First-principles data

[r2SCAN meta-GGA] CuAlGeS4 (space group Imma): cell volume = 492.0 Å³, number of atoms in the cell = 28
[DFT (PBEsol)] KGaS2 (space group C2/c): unit cell volume = 422.3 Å³, number of atoms in the cell = 16, volume per atom = 26.39 Å³
[r2SCAN meta-GGA] CoHBO3 (space group P-1): unit cell volume = 108.6 Å³, number of atoms in the cell = 12
[PET-OMat-S (machine-learned potential)] Ta3W2Mo3 (space group Immm): unit cell volume (16 atoms) = 266.8 Å³
[mBEEF] WMo2Si6 (space group C222): volume of the unit cell = 235.4 Å³, number of atoms in the cell = 18
[r2SCAN meta-GGA] Na3LiTi2Se6 (space group C2/m): unit-cell volume = 517.4 Å³, number of formula units Z = 2, volume per atom = 21.56 Å³
[r2SCAN+D3(BJ)-ATM] Ca2MgSe3 (space group Immm): unit cell volume (Z = 2) = 286.9 Å³
[r2SCAN+rVV10] Au3Bi5Sb (space group P31m): cell volume = 246.6 Å³, number of atoms in the cell = 9, volume per atom = 27.40 Å³
[PET-OMAD-S (machine-learned potential)] InGaPAs (space group P3m1): unit cell volume = 96.21 Å³, number of formula units Z = 1
[SevenNet-0 (machine-learned potential)] TaNb2O6 (space group P4_2/mnm): unit cell volume = 221.2 Å³, number of atoms in the cell = 18
[SCAN] NbRuIr2 (space group P4/mmm): volume of the unit cell (4 atoms) = 57.47 Å³, volume per atom = 14.37 Å³
[r2SCAN+rVV10] Rb6I2Cl3 (space group C2/m): unit cell volume = 979.0 Å³, number of formula units Z = 2
[PBE0] InGaAl2N4 (space group C2/m): cell volume = 153.4 Å³, number of formula units Z = 2
[GFN1-xTB (tight binding)] Ge2Si (space group I-4m2): unit cell volume (12 atoms) = 282.4 Å³, volume per atom = 23.53 Å³
[MACE-MPA-0 (machine-learned potential)] Mg2SnGeO6 (space group R3): unit cell volume (hexagonal axes) = 327.1 Å³, number of formula units Z = 3, volume per atom = 10.90 Å³
[DFT (PBEsol)] Tl2Al3P3S3 (space group Pmm2): unit-cell volume (11 atoms) = 258.3 Å³, volume per atom = 23.49 Å³
[r2SCAN meta-GGA] RbBiS2 (space group R-3m): unit cell volume (hexagonal axes, Z = 3) = 346.0 Å³, volume per atom = 28.83 Å³
[r2SCAN meta-GGA] lanthanum oxide (La2O3) (space group P2_1/m): cell volume = 989.5 Å³, number of atoms in the cell = 50, volume per atom = 19.79 Å³
[HSE06 hybrid DFT] Cs2Cd(SeO3)2 (space group R-3m): unit-cell volume (hexagonal axes, Z = 3) = 629.6 Å³, volume per atom = 19.08 Å³
[r2SCAN meta-GGA] Ca5Bi3Ti3Ta5O28 (space group P1): cell volume V = 563.6 Å³, number of formula units Z = 1
[r2SCAN meta-GGA] Li6O2(O2) (space group P2/m): unit cell volume = 651.2 Å³, number of formula units Z = 8
[SevenNet-l3i5 (machine-learned potential)] face-centered cubic platinum: cell volume (4 atoms) = 62.90 Å³
[PET-OMat-S (machine-learned potential)] Ni2PtPd3Si3 (space group Amm2): unit cell volume (Z = 2) = 245.4 Å³
[r2SCAN meta-GGA] LaAuZnGa2 (space group I-4m2): unit-cell volume (10 atoms) = 201.6 Å³, volume per atom = 20.16 Å³